Calculated properties

Q: What does r2SCAN+rVV10 give for Cs2OsO5 (Fmm2)?
A: The nearest-neighbour bond length d(Os–O) is 1.74 angstrom and the nearest-neighbour bond length d(Cs–O) is 2.94 angstrom.

Task: estimate the r2SCAN+rVV10 result for Ca2Sc3Bi4 (P21/c).
Answer: nearest-neighbour bond length d(Sc–Bi) 2.95 angstrom and nearest-neighbour bond length d(Ca–Bi) 3.08 angstrom